When a F-on-S substitution (FS) in monoclinic Cu2SiS3 (4a site at x = 0.38, y = 0.24, z = 0.62, growth conditions giving the lowest defect formation energy) is calculated with r2SCAN with HSE06 band edges, the formation energy (charge +1, Fermi level at VBM) is 0.52 eV and the formation energy (charge -1, Fermi level at VBM) is 3.13 eV. When a Se vacancy (VSe) in WMo3Se2S6 (#187) (Δμ at the growth limit of lowest defect ΔH_f) is calculated with r2SCAN+rVV10 with HSE06 band edges, the formation energy (charge 0, Fermi level at VBM) is 1.41 eV and the formation energy (charge -1, Fermi level at VBM) is 2.67 eV. When a Sc-on-Mg substitution (ScMg) in Mg3Sb2 (magnesium antimonide) (#164) (1a site at x = 0, y = 0, z = 0, growth conditions giving the lowest defect formation energy) is calculated with r2SCAN+rVV10 with HSE06 band edges, the formation energy (charge +1, Fermi level at VBM) is -0.23 eV, the formation energy (charge 0, Fermi level at VBM) is 0.34 eV and the formation energy (charge -1, Fermi level at VBM) is 1.08 eV. When a Mg-on-Ho substitution (MgHo) in CsK2Ho(PO4)2 (#164) (Δμ at the growth limit of lowest defect ΔH_f) is calculated with r2SCAN with HSE06 band edges (remark: further charges may be stable), the formation energy (charge -1, Fermi level at VBM) is 2.59 eV. When a F-on-O substitution (FO) in Bi(HSeO3)(SeO3) (#9) (4a site at x = 0.22, y = 0.33, z = 0.62, growth conditions giving the lowest defect formation energy) is calculated with r2SCAN+rVV10 with HSE06 band edges (remark: further charges may be stable), the formation energy (charge +1, Fermi level at VBM) is -1.25 eV, the formation energy (charge 0, Fermi level at VBM) is 1.36 eV and the formation energy (charge -1, Fermi level at VBM) is 3.90 eV. When a S-on-O substitution (SO) in ferroelectric orthorhombic zirconia (4a site at x = 0.13, y = 0.43, z = 0.36, growth conditions giving the lowest defect formation energy) is calculated with r2SCAN with HSE06 band edges, the formation energy (charge +4, Fermi level at VBM) is -4.38 eV, the formation energy (charge +3, Fermi level at VBM) is -2.15 eV, the formation energy (charge +2, Fermi level at VBM) is -1.53 eV, the formation energy (charge +1, Fermi level at VBM) is 0.66 eV and the formation energy (charge -1, Fermi level at VBM) is 7.64 eV. We ran r2SCAN+rVV10 with HSE06 band edges on a Sn-on-Sb substitution (SnSb) in Sb2TeSe2 (#160) (3a site at x = 0, y = 0, z = 0.21, growth conditions giving the lowest defect formation energy) and found that its formation energy (charge 0, Fermi level at VBM) is 0.29 eV and its formation energy (charge -1, Fermi level at VBM) is 0.29 eV. When a Tm-on-Y substitution (TmY) in Y2S3 (yttrium sulfide) (#62) (4c site (0.01, 0.25, 0.19), most favorable growth conditions for this defect) is calculated with r2SCAN with HSE06 band edges, the formation energy (charge +2, Fermi level at VBM) is 0.45 eV, the formation energy (charge +1, Fermi level at VBM) is 0.09 eV and the formation energy (charge 0, Fermi level at VBM) is 0.12 eV. We ran r2SCAN with HSE06 band edges on a Fe-on-Hf substitution (FeHf) in HfOS (hafnium oxysulfide) (#198) (Δμ at the growth limit of lowest defect ΔH_f) and found that its formation energy (charge -4, Fermi level at VBM) is 15.10 eV. We ran r2SCAN with HSE06 band edges on Mg on Sc's site in KSc2F7 (Cmmm) (in the growth that favours it most) (remark: further charges may be stable) and found that its formation energy (charge -1, Fermi level at VBM) is 3.44 eV. We ran r2SCAN with HSE06 band edges on a Ge vacancy (VGe) in Mg2GeS4 (#62) (Δμ at the growth limit of lowest defect ΔH_f) (remark: further charges may be stable) and found that its formation energy (charge +3, Fermi level at VBM) is -0.20 eV, its formation energy (charge +2, Fermi level at VBM) is -0.66 eV, its formation energy (charge +1, Fermi level at VBM) is 0.72 eV, its formation energy (charge 0, Fermi level at VBM) is 2.36 eV, its formation energy (charge -1, Fermi level at VBM) is 5.33 eV and its formation energy (charge -2, Fermi level at VBM) is 7.54 eV. We ran r2SCAN with HSE06 band edges on Mn on Ga's site in Ga2SiS (I-42d) (in the growth that favours it most) (remark: further charges may be stable) and found that its formation energy (charge -1, Fermi level at VBM) is 2.21 eV and its formation energy (charge -2, Fermi level at VBM) is 4.63 eV.